According to DFT-r2SCAN, CaGa2O4 (space group Pna21) has an energy above hull of 0.0 meV/atom, a cohesive energy of 5.19 eV/atom and a density of 4.44 g/cm³.

At the r2SCAN+rVV10 level, Br2Fr3I (space group P-3m1) shows an energy above hull of 58 meV/atom, a density of 4.99 g/cm³ and a formation energy with spin-orbit coupling of -1.848 eV/atom.

At the DFT-r2SCAN level, HgNd2O4 (space group C2/m) (remark: 4f levels left out) shows an energy above hull of 0.0 meV/atom, a density of 7.85 g/cm³ and a formation energy with spin-orbit coupling of -2.764 eV/atom.

At the r2SCAN+U level, RbPu2Cl5 (space group I4/mcm) shows an energy above hull of 0.0 meV/atom and a density of 5.52 g/cm³.